Simulation summary

With DFT-r2SCAN, we obtain for Ag6Ge2O7 (space group P21) a unit cell volume (60 atoms) of 872.4 Å³.

With mBEEF, we obtain for Ag8B3C (space group Pm-3m) a unit cell volume (Z = 1) of 173.8 Å³ and a volume per atom of 14.48 Å³.

Calculations on TiZn2Sb (space group I-4m2) with DFT-r2SCAN yield a unit cell volume of 135.6 Å³, a number of atoms in the cell of 8 and a volume per atom of 16.95 Å³.

With DFT-r2SCAN, we obtain for GePbS4 (space group I-4) a unit cell volume (12 atoms) of 329.0 Å³.

With DFT (LDA), we obtain for Hf2ZrTiO8 (space group Pmm2) a unit cell volume of 123.9 Å³ and a number of formula units Z of 1.

Calculations on MnFe7C (space group I4mm) with DFT-r2SCAN yield a unit cell volume of 204.1 Å³ and a number of atoms in the cell of 18.

With CHGNet 0.3.0 (machine-learned potential), we obtain for WTi3O8 (space group C2/m) a unit cell volume of 266.2 Å³ and a number of formula units Z of 2.

Calculations on CsK2GaCl6 (space group Fm-3m) with DFT-PBEsol yield a unit cell volume (40 atoms) of 1322 Å³.

With PET-OMat-S (machine-learned potential), we obtain for RbRhSe2 (space group R-3m) a unit cell volume (hexagonal axes, Z = 3) of 295.7 Å³ and a volume per atom of 24.64 Å³.

With DFT-PBEsol, we obtain for AlInN2 (space group Pmn21) a unit cell volume of 101.9 Å³, a number of atoms in the cell of 8 and a volume per atom of 12.73 Å³.

Calculations on Lu12Ni6In (space group Im-3) with DFT-PBE yield a unit cell volume of 847.4 Å³ and a number of atoms in the cell of 38.

Calculations on RaPt (space group P63/mmc) with DFT-r2SCAN yield a unit cell volume of 130.0 Å³, a number of atoms in the cell of 4 and a volume per atom of 32.50 Å³.

Calculations on Ti2NbTe6 (space group C2/m) with r²SCAN+D3(BJ) yield a unit cell volume of 499.3 Å³, a number of atoms in the cell of 18 and a volume per atom of 27.74 Å³.

Calculations on Hg3V2O6 (space group P-1) with DFT-r2SCAN yield a unit cell volume (11 atoms) of 168.0 Å³.

Calculations on Ti3Co2Ag (space group P4/mmm) with DFT-r2SCAN yield a unit cell volume of 87.66 Å³, a number of formula units Z of 1 and a volume per atom of 14.61 Å³.

With rVV10, we obtain for W4Te5S3 (space group Cm) a unit cell volume (24 atoms) of 568.7 Å³.